DFT results

monoclinic CrMnS₄ (C2/m) / r²SCAN+rVV10 / real part of the dielectric function at 633 nm 6.4 / imaginary relative permittivity (2nk) at 633 nm 9.5
Mg2Pd2Au (Cmc21) / r2SCAN meta-GGA / real part of the dielectric function at 633 nm -11 / imaginary relative permittivity (2nk) at 633 nm 12
hexagonal Ga₆HfSc₂ (P6/mmm) / r2SCAN meta-GGA / real part of the dielectric function at 633 nm 4.5 / imaginary relative permittivity (2nk) at 633 nm 20
Sc2PtGe (P21/m) / r2SCAN meta-GGA / real part of the dielectric function at 633 nm 1.5 / imaginary relative permittivity (2nk) at 633 nm 20
monoclinic InIr₂Mg₈ (C2/m) / r2SCAN meta-GGA / real part of the dielectric function at 633 nm -13 / imaginary relative permittivity (2nk) at 633 nm 19
orthorhombic Sc₃YAs₄ (Cmmm) / r2SCAN meta-GGA / real part of the dielectric function at 633 nm 8.6 / imaginary relative permittivity (2nk) at 633 nm 14
tetragonal ZnZrSc₄ (P4/mmm) / r2SCAN meta-GGA / real part of the dielectric function at 633 nm -3.8 / imaginary relative permittivity (2nk) at 633 nm 13
hexagonal Ta₃AsTe₃ (P6₃/m) / r2SCAN meta-GGA / real part of the dielectric function at 633 nm 4.4 / imaginary relative permittivity (2nk) at 633 nm 10
hexagonal Bi₂FeHo₆ (P6̄2m) / r²SCAN+rVV10 / real part of the dielectric function at 633 nm 4.1 / imaginary relative permittivity (2nk) at 633 nm 13
rhombohedral Ga₄Cu₂PdBa (R3̄m) / r2SCAN meta-GGA / real part of the dielectric function at 633 nm -1.1 / imaginary relative permittivity (2nk) at 633 nm 15